Calculated properties

r2SCAN+rVV10 predicts that C4H4O6Pb (P212121) has a C 2p PDOS per atom integrated over occupied states of 2.2, an occupied C 2p band centre relative to the VBM of -5.98 eV, an O 2p PDOS per atom integrated over occupied states of 4.7 and an occupied O 2p band centre relative to the VBM of -3.63 eV.
DFT (r2SCAN) predicts that Ga2(HPO3)3·4H2O (P21) has a Ga 4s PDOS per atom integrated over occupied states of 0.5, an occupied Ga 4s band centre relative to the VBM of -7.25 eV, a Ga 4p PDOS per atom integrated over occupied states of 0.8, an occupied Ga 4p band centre relative to the VBM of -4.79 eV, a H 1s PDOS per atom integrated over occupied states of 0.5 and an occupied H 1s band centre relative to the VBM of -5.20 eV.
DFT (r2SCAN) gives Mg2Rh3Bi (#164) a Rh 4d PDOS per atom integrated over occupied states of 8.7, a band center ε_4d − EF of occupied Rh states of -2.65 eV, a Bi 6s PDOS per atom integrated over occupied states of 1.6, a band center ε_6s − EF of occupied Bi states of -12.51 eV, a Bi 6p PDOS per atom integrated over occupied states of 3.4 and a band center ε_6p − EF of occupied Bi states of -4.93 eV.
DFT (r2SCAN) predicts that Sr2Au2Ga3 (C2/m) has an Au 5d PDOS per atom integrated over occupied states of 9.7, a band center ε_5d − EF of occupied Au states of -4.92 eV, a Ga 4s PDOS per atom integrated over occupied states of 1.3, a band center ε_4s − EF of occupied Ga states of -6.51 eV, a Ga 4p PDOS per atom integrated over occupied states of 2.6 and a band center ε_4p − EF of occupied Ga states of -2.84 eV.